First-principles data

crystal & symmetry & case & functional & remark & result \\
\hline
monoclinic Hf₄Ni₂S & #12 & - & r²SCAN & - & intensity reflection coefficient at 450 nm 45 %; intensity reflection coefficient at 550 nm 49 %; intensity reflection coefficient at 633 nm 54 %; intensity reflection coefficient at 650 nm 55 % \\
tetragonal Ca₂Rh₄InSb₃ & #115 & - & r²SCAN & - & g(EF) 0.54 per eV per atom \\
monoclinic BaPt₄Ge & #12 & - & r²SCAN & - & width of the energy range where the principal components of Re ε differ in sign 0.00 eV; average interband contribution to Im(ε) in the 800–2500 nm range 41 \\
tetragonal Nb₅CrRu₄ & #123 & - & r²SCAN & - & g(EF) 0.52 per eV per atom \\
Rb3K3NiBr8 & R-3m & - & r2SCAN+U+rVV10 & - & E above hull 52 meV per atom; density 3.15 g/cm^3 \\
LaGaSe2 & Pm & - & r2SCAN+rVV10 & - & modulus of rigidity (G) 40.1 GPa; modulus of elasticity 99.8 GPa; Poisson's ratio ν 0.25; density 6.19 g/cm^3; K 64.8 GPa; AU 0.31 \\
AlCrSe3 & Cmc21 & - & r2SCAN+rVV10 & - & single-layer total magnetization 3 μB per formula unit; layer thickness between outermost atomic planes 7.11 angstrom; basal spacing of the crystal 9.68 angstrom; shortest interatomic distance between layers 3.88 angstrom \\
Hf6RhIn2 & P-62m & - & r²SCAN & - & interband imaginary permittivity ε″ at 0.5 eV 47; interband imaginary permittivity ε″ at 0.75 eV 32; interband imaginary permittivity ε″ at 1 eV 25; interband imaginary permittivity ε″ at 1.25 eV 21; interband imaginary permittivity ε″ at 1.5 eV 19; interband imaginary permittivity ε″ at 2 eV 17 \\
monoclinic Ba₅Rh₂Zn₅ & #12 & - & r²SCAN & - & mean Bader basin volume V_Bader of Ba 31.1 Å^3; mean Bader basin volume V_Bader of Rh 29.0 Å^3; mean Bader basin volume V_Bader of Zn 31.5 Å^3 \\
monoclinic CaCo₃ZnAl & #10 & - & GGA-PBEsol & - & lowest optical-branch frequency at the BZ center (negative for an imaginary mode) 128.3 cm⁻¹ \\
spinel CuIr₂S₄ & - & neutral vacancy on the Ir sublattice, Ir-rich regime & r²SCAN & - & unrelaxed defect formation energy 3.29 eV; ΔM_tot 0.0 μB \\
Ge(100) [Fd3̄m] covered by ZnGeAs₂(100) [I4̄2d], coincidence cell 2 & - & - & HSE & this method missed its lab check & VBO (ZnGeAs₂ − Ge) -0.18 eV; CBO (ZnGeAs₂ − Ge) 0.15 eV \\